inverse spinel Mg2TiO4 (Imma) by DFT-r2SCAN -> energy above the ground-state hull 26 meV atom⁻¹, cohesive energy Ec 5.92 eV/atom, mass per unit volume 3.56 g cm⁻³ [experiment: Mg2TiO4 (spinel, Fd-3m): density 3.53 g/cm³ (X-ray density)]
CsTlZnF4 (P2_1/m) by DFT-r2SCAN -> energy above the ground-state hull 65 meV atom⁻¹, cohesive energy Ec 3.58 eV/atom, mass per unit volume 5.68 g cm⁻³, heat of formation with spin-orbit effects included -2.444 eV/atom
Ba(VO)2(PO4)2 (P2_1/c) by r2SCAN+U -> energy above the ground-state hull 6 meV atom⁻¹, mass per unit volume 3.90 g cm⁻³
(NH4)2Mn3(P2O7)2·2H2O (P2_1/c) by r2SCAN+U+rVV10 -> energy above the ground-state hull 0.0 meV atom⁻¹, mass per unit volume 2.71 g cm⁻³
α-iron tetraphosphide by DFT-r2SCAN -> energy above the ground-state hull 6 meV atom⁻¹, cohesive energy Ec 3.99 eV/atom, mass per unit volume 4.15 g cm⁻³ [experiment: density 4.13 g/cm³ (monoclinic, 298 K, X-ray density)]
Rb2AcNpSe4 (P2/m) by r2SCAN+rVV10 -> energy above the ground-state hull 9 meV atom⁻¹, cohesive energy Ec 4.59 eV/atom, mass per unit volume 5.80 g cm⁻³, heat of formation with spin-orbit effects included -1.906 eV/atom
SrMn6O11 (Cmc2_1) by r2SCAN+U -> energy above the ground-state hull 21 meV atom⁻¹, mass per unit volume 5.16 g cm⁻³
Tl2In2SnCl6 (C2/m) by r2SCAN+rVV10 -> energy above the ground-state hull 110 meV atom⁻¹, cohesive energy Ec 3.02 eV/atom, mass per unit volume 4.49 g cm⁻³, heat of formation with spin-orbit effects included -1.039 eV/atom
Bi2GeO5 (C2/c) by DFT-r2SCAN -> energy above the ground-state hull 51 meV atom⁻¹, cohesive energy Ec 4.32 eV/atom, mass per unit volume 7.52 g cm⁻³, heat of formation with spin-orbit effects included -1.363 eV/atom
Ba3CrO5 (I4/mcm) by r2SCAN+U -> energy above the ground-state hull 0.0 meV atom⁻¹, mass per unit volume 5.81 g cm⁻³
Tl6SnCl8 (R-3) by r2SCAN+rVV10 -> energy above the ground-state hull 41 meV atom⁻¹, cohesive energy Ec 3.05 eV/atom, mass per unit volume 5.82 g cm⁻³, heat of formation with spin-orbit effects included -1.109 eV/atom
CeFe2Cl8 (C2/m) by r2SCAN+U+rVV10 -> energy above the ground-state hull 140 meV atom⁻¹, mass per unit volume 2.98 g cm⁻³